Simulation summary

Q: What does PET-OMat-S (machine-learned potential) give for MnBeZn2O4 (space group I-42m, No. 121)?
A: The unit-cell volume (16 atoms) is 177.2 Å³.

Task: estimate the r2SCAN+U+rVV10 result for VN2O7 (space group P1, No. 1).
Answer: unit-cell volume (Z = 2) 270.6 Å³

Task: estimate the PET-OMAD-S+D3(BJ) (machine-learned potential) result for ordered Ge0.125Si0.875C (space group P-4m2, No. 115).
Answer: unit-cell volume 165.5 Å³, number of atoms in the cell 16 and volume per atom 10.34 Å³

Task: estimate the r2SCAN+rVV10 result for W2Au3P5 (space group Pmn2_1, No. 31).
Answer: unit-cell volume (Z = 2) 319.6 Å³

Q: What does DFT (LDA) give for Pb2TiSnO6 (space group Fm-3m, No. 225)?
A: The unit-cell volume (40 atoms) is 497.0 Å³ and the volume per atom is 12.42 Å³.

Task: estimate the BLYP result for indium trichloride (space group C2/m, No. 12) (remark: it relaxed far from the starting structure).
Answer: unit-cell volume (Z = 4) 850.9 Å³ and volume per atom 53.18 Å³

Q: What does PET-OMat-S (machine-learned potential) give for Ag2GaAlO4 (space group P-6m2, No. 187)?
A: The unit-cell volume is 190.7 Å³ and the number of atoms in the cell is 16.

Task: estimate the DFT-PBE result for Cs5RbPdTe2 (space group I-4m2).
Answer: unit-cell volume 1019 Å³ and number of atoms in the cell 18

Task: estimate the rev-vdW-DF2 result for Nb3Te2 (space group I4/mmm, No. 139).
Answer: unit-cell volume (10 atoms) 223.3 Å³

Task: estimate the PET-OMat-S (machine-learned potential) result for Y2RuNi (space group P4/mmm, No. 123).
Answer: unit-cell volume 78.07 Å³ and number of atoms in the cell 4

Q: What does Tersoff (force field) give for zinc-blende beryllium monoxide?
A: The unit-cell volume is 59.32 Å³ and the number of atoms in the cell is 8.

Task: estimate the PW91 result for HgMg3S3Se (space group P3m1, No. 156).
Answer: unit-cell volume (8 atoms) 198.7 Å³

Task: estimate the HSE06+D3 result for InSeI (space group R3m).
Answer: unit-cell volume (hexagonal axes, Z = 3) 296.3 Å³ and volume per atom 32.92 Å³

Q: What does vdW-DF-cx give for calcium diantimonide (space group P2_1/m, No. 11)?
A: The unit-cell volume (6 atoms) is 168.7 Å³ and the volume per atom is 28.11 Å³.

Task: estimate the SevenNet-0 (machine-learned potential) result for BaLaFeNbO6 (space group Cm).
Answer: unit-cell volume (20 atoms) 278.4 Å³

Task: estimate the DFT (LDA) result for AlB3N3P (space group Pmm2).
Answer: unit-cell volume (Z = 1) 87.36 Å³